DFT results

* YAgIn2 [P4/mmm]: DFT (r2SCAN) states at the Fermi level per eV per atom of its element (Y 4d) 1.12, states at the Fermi level per eV per atom of its element (Ag 4d) 0.11, states at the Fermi level per eV per atom of its element (In 5s) 0.042, states at the Fermi level per eV per atom of its element (In 5p) 0.43
* CdInIO6 [P-31c]: hybrid DFT (HSE06) calculated least direct gap 3.01 eV, calculated band gap with spin-orbit coupling 2.86 eV, calculated least direct gap with spin-orbit coupling 3.01 eV